{"formula": "Rh4Zn3Si", "sg": "R-3m", "xc": "DFT-r2SCAN", "R(450 nm) [%]": 50, "R(550 nm) [%]": 50, "R(633 nm) [%]": 50, "R(650 nm) [%]": 50}
{"formula": "orthorhombic Mg1 Rh6 Zr5", "sg": "No. 71", "xc": "DFT-r2SCAN", "R(450 nm) [%]": 40, "R(550 nm) [%]": 40, "R(633 nm) [%]": 44, "R(650 nm) [%]": 46}
{"formula": "monoclinic Al1 Au1 La2", "sg": "No. 11", "xc": "DFT-r2SCAN", "R(450 nm) [%]": 50, "R(550 nm) [%]": 59, "R(633 nm) [%]": 59, "R(650 nm) [%]": 59}
{"formula": "tetragonal Au3 Ca2 Ga4 Sb1", "sg": "No. 115", "xc": "DFT-r2SCAN", "R(450 nm) [%]": 58, "R(550 nm) [%]": 54, "R(633 nm) [%]": 60, "R(650 nm) [%]": 60}
{"formula": "orthorhombic Ca1 S4 Zr2", "sg": "No. 63", "xc": "DFT-r2SCAN", "R(450 nm) [%]": 21, "R(550 nm) [%]": 24, "R(633 nm) [%]": 26, "R(650 nm) [%]": 26}
{"formula": "tetragonal Ga2 Ir1 Zr2", "sg": "No. 128", "xc": "DFT-r2SCAN", "R(450 nm) [%]": 49, "R(550 nm) [%]": 49, "R(633 nm) [%]": 51, "R(650 nm) [%]": 51}
{"formula": "NbMoCr4", "sg": "F-43m", "xc": "DFT-r2SCAN", "R(450 nm) [%]": 63, "R(550 nm) [%]": 63, "R(633 nm) [%]": 64, "R(650 nm) [%]": 64}
{"formula": "WMnIr2", "sg": "P4/mmm", "xc": "DFT-r2SCAN", "R(450 nm) [%]": 63, "R(550 nm) [%]": 63, "R(633 nm) [%]": 61, "R(650 nm) [%]": 61}
{"formula": "AgInGa", "sg": "F-43m", "xc": "DFT-r2SCAN", "R(450 nm) [%]": 86, "R(550 nm) [%]": 83, "R(633 nm) [%]": 82, "R(650 nm) [%]": 82}
{"formula": "cubic Co2 Ni1 Se4", "sg": "No. 227", "xc": "DFT-r2SCAN", "R(450 nm) [%]": 47, "R(550 nm) [%]": 52, "R(633 nm) [%]": 54, "R(650 nm) [%]": 54}
{"formula": "PuNi3-type NdIr3", "xc": "DFT-r2SCAN", "R(450 nm) [%]": 60, "R(550 nm) [%]": 61, "R(633 nm) [%]": 66, "R(650 nm) [%]": 66}
{"formula": "tetragonal Ba1 Pd2 Zn9", "sg": "No. 141", "xc": "DFT-r2SCAN", "R(450 nm) [%]": 59, "R(550 nm) [%]": 66, "R(633 nm) [%]": 69, "R(650 nm) [%]": 70}
{"formula": "monoclinic S6 Sr1 Y5", "sg": "No. 12", "xc": "DFT-r2SCAN", "R(450 nm) [%]": 16, "R(550 nm) [%]": 71, "R(633 nm) [%]": 83, "R(650 nm) [%]": 85}
{"formula": "La8IrAl2", "sg": "C2/m", "xc": "DFT-r2SCAN", "R(450 nm) [%]": 61, "R(550 nm) [%]": 62, "R(633 nm) [%]": 62, "R(650 nm) [%]": 62}
{"formula": "cubic Al1 Cu1 Pd1 Zr1", "sg": "No. 216", "xc": "DFT-r2SCAN", "R(450 nm) [%]": 39, "R(550 nm) [%]": 40, "R(633 nm) [%]": 48, "R(650 nm) [%]": 51}
{"formula": "tetragonal Nb3 Re1 Ta4", "sg": "No. 123", "xc": "DFT-r2SCAN", "R(450 nm) [%]": 51, "R(550 nm) [%]": 51, "R(633 nm) [%]": 53, "R(650 nm) [%]": 54}
{"formula": "tetragonal Ca1 La1 Se2", "sg": "No. 141", "xc": "r2SCAN+rVV10", "R(450 nm) [%]": 10, "R(550 nm) [%]": 12, "R(633 nm) [%]": 17, "R(650 nm) [%]": 15}
{"formula": "tetragonal Ag1 Au6 Zn4", "sg": "No. 121", "xc": "DFT-r2SCAN", "R(450 nm) [%]": 78, "R(550 nm) [%]": 82, "R(633 nm) [%]": 82, "R(650 nm) [%]": 82}
{"formula": "monoclinic Pt1 Se6 Ti2", "sg": "No. 12", "xc": "r2SCAN+rVV10", "R(450 nm) [%]": 37, "R(550 nm) [%]": 36, "R(633 nm) [%]": 37, "R(650 nm) [%]": 38}
{"formula": "monoclinic Ca1 N3 Ru1", "sg": "No. 10", "xc": "DFT-r2SCAN", "R(450 nm) [%]": 51, "R(550 nm) [%]": 55, "R(633 nm) [%]": 58, "R(650 nm) [%]": 57}
{"formula": "orthorhombic Ge8 Ni1 Sc4", "sg": "No. 25", "xc": "DFT-r2SCAN", "R(450 nm) [%]": 53, "R(550 nm) [%]": 53, "R(633 nm) [%]": 55, "R(650 nm) [%]": 56}
{"formula": "orthorhombic Ir1 Zr2", "sg": "No. 62", "xc": "DFT-r2SCAN", "R(450 nm) [%]": 45, "R(550 nm) [%]": 49, "R(633 nm) [%]": 51, "R(650 nm) [%]": 51}
{"formula": "orthorhombic Ag1 Cu1 Zn6", "sg": "No. 25", "xc": "DFT-r2SCAN", "R(450 nm) [%]": 70, "R(550 nm) [%]": 62, "R(633 nm) [%]": 56, "R(650 nm) [%]": 54}
{"formula": "hexagonal Ir3 V1 Zr2", "sg": "No. 194", "xc": "DFT-r2SCAN", "R(450 nm) [%]": 59, "R(550 nm) [%]": 60, "R(633 nm) [%]": 61, "R(650 nm) [%]": 61}
{"formula": "orthorhombic Au1 Pd4 Ti1", "sg": "No. 67", "xc": "DFT-r2SCAN", "R(450 nm) [%]": 64, "R(550 nm) [%]": 67, "R(633 nm) [%]": 62, "R(650 nm) [%]": 62}
{"formula": "SrCuZn2", "sg": "R3m", "xc": "DFT-r2SCAN", "R(450 nm) [%]": 59, "R(550 nm) [%]": 65, "R(633 nm) [%]": 64, "R(650 nm) [%]": 65}
{"formula": "orthorhombic Cu1 Ru1 Y1", "sg": "No. 63", "xc": "DFT-r2SCAN", "R(450 nm) [%]": 57, "R(550 nm) [%]": 57, "R(633 nm) [%]": 60, "R(650 nm) [%]": 61}
{"formula": "Sc2Ir4GaAl", "sg": "P4/mmm", "xc": "DFT-r2SCAN", "R(450 nm) [%]": 34, "R(550 nm) [%]": 60, "R(633 nm) [%]": 58, "R(650 nm) [%]": 58}
{"formula": "NiRh4CuIn2", "sg": "P4/mmm", "xc": "DFT-r2SCAN", "R(450 nm) [%]": 58, "R(550 nm) [%]": 58, "R(633 nm) [%]": 60, "R(650 nm) [%]": 60}
{"formula": "orthorhombic Al4 Ca1 Pt2", "sg": "No. 62", "xc": "DFT-r2SCAN", "R(450 nm) [%]": 38, "R(550 nm) [%]": 66, "R(633 nm) [%]": 72, "R(650 nm) [%]": 73}
{"formula": "tetragonal B4 La1 Rh4", "sg": "No. 86", "xc": "DFT-r2SCAN", "R(450 nm) [%]": 48, "R(550 nm) [%]": 48, "R(633 nm) [%]": 52, "R(650 nm) [%]": 51}
{"formula": "triclinic Ag5 Au2 Pd2", "sg": "No. 2", "xc": "DFT-r2SCAN", "R(450 nm) [%]": 52, "R(550 nm) [%]": 57, "R(633 nm) [%]": 63, "R(650 nm) [%]": 65}